DFT results

According to r²SCAN, orthorhombic Y14LaCa [Amm2] has an electrons outside the atoms per formula unit of 0.64.
According to r²SCAN+rVV10, gamma-GaSe [R3m] has a mean on site force constant (Ga) of 152 N/m and a mean on site force constant (Se) of 134 N/m.
According to r²SCAN, ZrFe2CP [Cmcm] has a log moment slope with log volume of 2.82 and a hydrostatic bulk modulus of 166 GPa.
At the r²SCAN + SOC level, hexagonal BiAgCa [P63/mmc] (remark: The undoped crystal's own electrons and holes change the coefficient by 10 μV/K or more up to 10²⁰ per cm³ at 300 K, up to 10²⁰ at 600 K and up to 10²⁰ at 900 K, and the second set's often at heavier doping and lower temperature too. Those values, of which some even have their sign reversed, hang on the overlap, and on giving electrons and holes the same relaxation time. r2SCAN can close a real gap. HSE06 gives these bands no gap) shows a undoped conductivity over relaxation time (300 K) of 34 ×10¹⁸ per Ω m s, a undoped conductivity over relaxation time (600 K) of 35 ×10¹⁸ per Ω m s and a undoped conductivity over relaxation time (900 K) of 39 ×10¹⁸ per Ω m s.
At the r²SCAN+rVV10 level, monoclinic Bi2F7 [P21/m] shows an energy above hull of 16 meV/atom, a cohesive energy of 3.68 eV/atom, a density of 6.99 g/cm³ and a formation energy with spin-orbit coupling of -2.302 eV/atom.
According to r²SCAN+rVV10, monoclinic NpPaRb2Te4 [P2/m] has a nearest neighbours (Pa–Te) of 3.15 Å, a nearest neighbours (Np–Te) of 3.17 Å and a nearest neighbours (Rb–Te) of 3.60 Å.
According to r²SCAN+rVV10 with HSE06 band edges, F-43m AlSb(110) on Fm-3m GeTe(100) has a valence offset (film less substrate) of -0.41 eV and a conduction offset (film less substrate) of 0.86 eV.
According to r²SCAN+rVV10, cubic Rh2ZnTe4 [Fd-3m] has a vibrational free energy (50 K) of 27 meV/atom, a vibrational free energy (100 K) of 22 meV/atom, a vibrational free energy (200 K) of 1 meV/atom, a vibrational free energy (298 K) of -32 meV/atom, a vibrational free energy (600 K) of -175 meV/atom and a vibrational free energy (1000 K) of -424 meV/atom.